| formula | symmetry | theory | result |
|---|---|---|---|
| Ag5Al3 | Pmm2 | r²SCAN | avg. Bader vol. (Ag) 19.1 Å³; avg. Bader vol. (Al) 12.3 Å³ |
| SrPt2AlSi | P4/nmm | r²SCAN | avg. Bader vol. (Sr) 17.0 Å³; avg. Bader vol. (Pt) 28.2 Å³; avg. Bader vol. (Al) 8.1 Å³; avg. Bader vol. (Si) 13.3 Å³ |
| CuC3NH4I | P-1 | r2SCAN+rVV10 | avg. Bader vol. (N) 12.8 Å³; avg. Bader vol. (H) 6.2 Å³; avg. Bader vol. (Cu) 14.3 Å³; avg. Bader vol. (C) 9.1 Å³; avg. Bader vol. (I) 43.8 Å³ |
| Ag6InSb | P4/mmm | r²SCAN | avg. Bader vol. (Ag) 18.2 Å³; avg. Bader vol. (In) 18.4 Å³; avg. Bader vol. (Sb) 23.1 Å³ |
| MgCdPo2 | R3m | r2SCAN+rVV10 | avg. Bader vol. (Mg) 8.4 Å³; avg. Bader vol. (Cd) 26.5 Å³; avg. Bader vol. (Po) 56.6 Å³ |
| K2(H6TeO6)(SeO4) | C2/c | r²SCAN | avg. Bader vol. (K) 20.7 Å³; avg. Bader vol. (H) 1.6 Å³; avg. Bader vol. (Te) 8.4 Å³; avg. Bader vol. (Se) 8.6 Å³; avg. Bader vol. (O) 17.5 Å³ |
| Ba3Ag2Ga9 | Immm | r²SCAN | avg. Bader vol. (Ba) 25.3 Å³; avg. Bader vol. (Ag) 23.2 Å³; avg. Bader vol. (Ga) 22.0 Å³ |
| Ti5Nb5P6 | Amm2 | r²SCAN | avg. Bader vol. (Ti) 9.9 Å³; avg. Bader vol. (Nb) 15.4 Å³; avg. Bader vol. (P) 18.2 Å³ |
| La2CoGeO6 | P21/c | r2SCAN+U | avg. Bader vol. (La) 17.3 Å³; avg. Bader vol. (Co) 8.6 Å³; avg. Bader vol. (Ge) 6.0 Å³; avg. Bader vol. (O) 11.8 Å³ |
| ScPdAs | P63mc | r²SCAN | avg. Bader vol. (Sc) 11.1 Å³; avg. Bader vol. (Pd) 20.2 Å³; avg. Bader vol. (As) 21.8 Å³ |
| Ti3InGa2 | P4/mmm | r²SCAN | avg. Bader vol. (Ti) 12.6 Å³; avg. Bader vol. (In) 23.1 Å³; avg. Bader vol. (Ga) 19.4 Å³ |
| TbGa6 | P4/nbm | r²SCAN | avg. Bader vol. (Tb) 18.4 Å³; avg. Bader vol. (Ga) 19.0 Å³ |
| ZrTi2AgN | P4/mmm | r²SCAN | avg. Bader vol. (Zr) 14.3 Å³; avg. Bader vol. (Ti) 11.9 Å³; avg. Bader vol. (Ag) 26.8 Å³; avg. Bader vol. (N) 12.1 Å³ |
| SrAgAu2Al | I-4m2 | r²SCAN | avg. Bader vol. (Sr) 18.9 Å³; avg. Bader vol. (Ag) 20.8 Å³; avg. Bader vol. (Au) 29.5 Å³; avg. Bader vol. (Al) 12.5 Å³ |
| Cu2RuCl6 | R-3 | r2SCAN+rVV10 | avg. Bader vol. (Cu) 14.0 Å³; avg. Bader vol. (Ru) 12.9 Å³; avg. Bader vol. (Cl) 24.0 Å³ |
| Ag3Pb2PaSe6 | C2/m | r2SCAN+rVV10 | avg. Bader vol. (Ag) 20.2 Å³; avg. Bader vol. (Pb) 24.3 Å³; avg. Bader vol. (Pa) 20.2 Å³; avg. Bader vol. (Se) 28.0 Å³ |
| Sr2CuAu | P21/m | r²SCAN | avg. Bader vol. (Sr) 22.5 Å³; avg. Bader vol. (Cu) 31.1 Å³; avg. Bader vol. (Au) 39.3 Å³ |
| Au4In2SnSb | Fmmm | r²SCAN | avg. Bader vol. (Au) 25.6 Å³; avg. Bader vol. (In) 19.1 Å³; avg. Bader vol. (Sn) 20.3 Å³; avg. Bader vol. (Sb) 22.8 Å³ |
| CsKVCl6 | Cm | r2SCAN+U+rVV10 | avg. Bader vol. (Cs) 33.4 Å³; avg. Bader vol. (K) 22.8 Å³; avg. Bader vol. (V) 8.3 Å³; avg. Bader vol. (Cl) 29.3 Å³ |
| Na3Bi2ScTe6 | C2/m | r2SCAN+rVV10 | avg. Bader vol. (Na) 10.3 Å³; avg. Bader vol. (Bi) 25.9 Å³; avg. Bader vol. (Sc) 12.2 Å³; avg. Bader vol. (Te) 46.3 Å³ |
| Fe5Rh4Ir | P4/mmm | r²SCAN | avg. Bader vol. (Fe) 10.1 Å³; avg. Bader vol. (Rh) 16.4 Å³; avg. Bader vol. (Ir) 18.1 Å³ |
| Sc3TiP4 | Cmmm | r²SCAN | avg. Bader vol. (Sc) 10.4 Å³; avg. Bader vol. (Ti) 10.1 Å³; avg. Bader vol. (P) 25.4 Å³ |
| Ni6GaSe2 | I4mm | r²SCAN | avg. Bader vol. (Ni) 11.1 Å³; avg. Bader vol. (Ga) 11.1 Å³; avg. Bader vol. (Se) 20.0 Å³ |
| CaW(PO4)2 | C2/m | r2SCAN+U | avg. Bader vol. (Ca) 12.6 Å³; avg. Bader vol. (W) 11.2 Å³; avg. Bader vol. (P) 2.8 Å³; avg. Bader vol. (O) 15.2 Å³ |
| ordered CaSn0.5Ge0.5 | P2_1/m | r²SCAN | avg. Bader vol. (Ca) 15.7 Å³; avg. Bader vol. (Sn) 41.4 Å³; avg. Bader vol. (Ge) 37.1 Å³ |
| AgMg2GeTe4 | I-42m | r2SCAN+rVV10 | avg. Bader vol. (Ag) 25.6 Å³; avg. Bader vol. (Mg) 7.7 Å³; avg. Bader vol. (Ge) 23.4 Å³; avg. Bader vol. (Te) 49.5 Å³ |
| Y2I3 | C2/m | r2SCAN+rVV10 | avg. Bader vol. (Y) 23.7 Å³; avg. Bader vol. (I) 48.5 Å³ |
| V3S | I-42m | r²SCAN | avg. Bader vol. (V) 11.3 Å³; avg. Bader vol. (S) 15.9 Å³ |
| Cs2NaCdF6 | Fm-3m | r²SCAN | avg. Bader vol. (Cs) 31.9 Å³; avg. Bader vol. (Na) 8.2 Å³; avg. Bader vol. (Cd) 12.6 Å³; avg. Bader vol. (F) 15.5 Å³ |
| CaCr2Al9 | P6/mmm | r²SCAN | avg. Bader vol. (Ca) 13.8 Å³; avg. Bader vol. (Cr) 18.6 Å³; avg. Bader vol. (Al) 16.6 Å³ |
| Cs2Sc7CCl18 | R-3 | r2SCAN+rVV10 | avg. Bader vol. (Cs) 35.3 Å³; avg. Bader vol. (Sc) 9.8 Å³; avg. Bader vol. (C) 19.3 Å³; avg. Bader vol. (Cl) 28.8 Å³ |
| Bi4V2O11 | Cm | r²SCAN | avg. Bader vol. (Bi) 18.7 Å³; avg. Bader vol. (V) 7.3 Å³; avg. Bader vol. (O) 13.9 Å³ |